We ran DFT-r2SCAN on Ti (P6/mmm, #191) and found that its volume-specific absorption cross-section σ_abs/V of a small sphere in H₂O (400–700 nm) is 11 μm²/μm³ and its volume-specific absorption cross-section σ_abs/V of a small sphere in H₂O (700–1350 nm) is 4.0 μm²/μm³.
When Y at the Sb position (Y_Sb) in Sb2 Sn1 Te4 (R-3m, #166) (12.5% Y) is calculated with DFT-HSE06, the calculated widest DOS gap near the Fermi level E_F is 0.877 eV and the calculated HOMO-LUMO energy gap ΔE_HL is 0.877 eV.